According to r2SCAN, Nb3 Ti1 [No. 225] has a plasma frequency of 7.06 eV, a √⟨v_F²⟩ of 4.90 ×10⁵ m/s, a ρλ of 5.14 ×10⁻¹⁶ Ω m² and a transport spin polarization of 13 %.
At the r2SCAN level, U2RuC2 [I4/mmm] shows a plasma frequency of 2.95 eV, a √⟨v_F²⟩ of 3.58 ×10⁵ m/s, a ρλ of 22.3 ×10⁻¹⁶ Ω m², a lowest Drude plasma frequency of 0.65 eV, a largest principal value of ω<sub>p</sub> of 3.58 eV and a ρ × λ (best axis) of 15.2 ×10⁻¹⁶ Ω m².
According to r2SCAN, LaNiZn2Ga [P4/mmm] has a plasma frequency of 2.65 eV, a √⟨v_F²⟩ of 4.45 ×10⁵ m/s, a ρλ of 33.3 ×10⁻¹⁶ Ω m², a lowest Drude plasma frequency of 2.59 eV, a largest principal value of ω<sub>p</sub> of 2.75 eV and a ρ × λ (best axis) of 33.0 ×10⁻¹⁶ Ω m².
At the r2SCAN level, La2 Mg1 P3 Rh4 [No. 115] shows a plasma frequency of 2.91 eV, a √⟨v_F²⟩ of 3.63 ×10⁵ m/s, a ρλ of 22.9 ×10⁻¹⁶ Ω m², a lowest Drude plasma frequency of 2.22 eV, a largest principal value of ω<sub>p</sub> of 3.19 eV and a ρ × λ (best axis) of 19.4 ×10⁻¹⁶ Ω m².